LiRa2RuO6 in Fm-3m by r²SCAN => V/N 14 Å^3/atom
NbNF2 in Pbca by r2SCAN+rVV10 => V/N 12 Å^3/atom